MACE-MPA-0 (machine-learned potential) predicts that Al4Pb (P-3m1) has an elastic modulus C11 of 53.85 GPa, an elastic modulus C12 of 36.60 GPa, an elastic modulus C13 of 30.54 GPa, an elastic modulus C33 of 49.78 GPa and an elastic modulus C44 of -0.41 GPa. GGA-PBEsol gives Bi₂S₂Te (I4/mmm, tetragonal) (remark: doubtful: the cell is unstable against strain in DFT) an elastic modulus C11 of 66.39 GPa, an elastic modulus C12 of 67.32 GPa, an elastic modulus C13 of 32.75 GPa, an elastic modulus C33 of 74.42 GPa and an elastic modulus C44 of -189.7 GPa. PET-OMat-S (machine-learned potential) gives Ag₂Sn₃Pb (Pn3̄m, cubic) (same cell size and shape as Cu₂Sn₃Pb) an elastic modulus C11 of 119.9 GPa, an elastic modulus C12 of 91.13 GPa and an elastic modulus C44 of -3.62 GPa. PBE+D3 gives inverse spinel NiFe₂O₄ (Imma, orthorhombic) (remark: D3 may have made this false; in the model cell's axes, which needn't be the real crystal's) an elastic modulus C11 of 265 GPa, an elastic modulus C12 of 127 GPa, an elastic modulus C13 of 140 GPa, an elastic modulus C33 of 251 GPa, an elastic modulus C44 of 64.6 GPa and an elastic modulus C66 of 51.1 GPa. MACE-MPA-0 (machine-learned potential) gives YHfPtPd (F-43m) an elastic modulus C11 of 166.6 GPa, an elastic modulus C12 of 111.2 GPa and an elastic modulus C44 of -129.7 GPa.